Compound	Space group	Theory	Result
Zr2Ag2In3Sn	Fmmm	r²SCAN+rVV10	unit cell volume (32 atoms) 656.9 Å³; volume per atom 20.53 Å³
SrLaAsSe	C2	HSE06	cell volume V 971.0 Å³; number of atoms in the cell 32
CoTc2O8	P-3m1	r²SCAN+U+rVV10	volume of the unit cell (11 atoms) 165.4 Å³
NbCuZn	I4mm	r2SCAN	conventional cell volume 86.16 Å³; number of formula units Z 2; volume per atom 14.36 Å³
InSnTe	R-3m	r²SCAN+rVV10	volume of the unit cell (hexagonal axes) 645.1 Å³; number of formula units Z 6; volume per atom 35.84 Å³
rhombohedral Bi2Te3	R-3m	r²SCAN+rVV10	unit-cell volume (hexagonal axes) 528.0 Å³; number of atoms in the cell 15
Cs2PoSe3	Cm	r²SCAN+rVV10	unit cell volume 465.6 Å³; number of formula units Z 2
Sc4Be3Ge4	R3m	r2SCAN	unit cell volume (hexagonal axes) 543.2 Å³; number of atoms in the cell 33
Fr2TlLuF6	Fm-3m	r2SCAN	volume of the conventional unit cell 892.4 Å³; number of formula units Z 4
BaPbTi2O6	Pmm2	MACE-MPA-0+D3(BJ) (machine-learned potential)	unit cell volume (10 atoms) 129.5 Å³; volume per atom 12.95 Å³
CsRbIn2O2	P1	SOGGA	unit cell volume (6 atoms) 152.3 Å³
Pd2AuTe6	P-31m	LDA	volume of the unit cell 213.4 Å³; number of atoms in the cell 9; volume per atom 23.72 Å³